DFT results

1. CaMg2Ni9 (R-3m), neutral Ni vacancy, site 6c at 0 0 0.33, Ni-rich: DFT-r2SCAN defect formation energy 0.8 eV
2. Hf6CoSb2 (P-62m): DFT-r2SCAN magnetic moment 0.0 μB/atom
3. Hg2CdTe3 (Cc), electrons: r2SCAN with spin–orbit coupling (remark: The undoped crystal's own electrons and holes change the coefficient by 10 μV/K or more up to 10¹⁸ per cm³ at 300 K, up to 10¹⁸ at 600 K and up to 10¹⁹ at 900 K, and the second set's often at heavier doping and lower temperature too. Those values hang on the gap, and on giving electrons and holes the same relaxation time. r2SCAN can close a real gap. HSE06 gives these bands a gap of 0.18 eV) Seebeck coefficient (1e+18 cm⁻³ doping, 900 K) -63 μV/K, Seebeck coefficient (1e+19 cm⁻³ doping, 900 K) -90 μV/K
4. Ag12PdAu3Te6Cl2 (R32): r2SCAN+rVV10 mass per unit volume 8.76 g cm⁻³, cohesive energy E_c 3.08 eV per atom, density of states at the Fermi level 0.146 per eV per atom